{"compound": "Tl3AsO4", "space_group": "P63", "system": "(13-40) surface, ending in half a plane of Tl2O2 over 2 Tl, AsO3, half a plane of Tl2O2 and 2 Tl", "method": "r2SCAN meta-GGA", "vertical relaxation of surface oxygen (negative towards the centre of the slab) [Å]": -0.13, "vertical relaxation of surface thallium (negative towards the centre of the slab) [Å]": -0.17}
{"compound": "monoclinic lanthanum tantalate(100)", "system": "top layer O, then LaO", "method": "r2SCAN meta-GGA", "vertical relaxation of surface oxygen (negative towards the centre of the slab) [Å]": -0.06}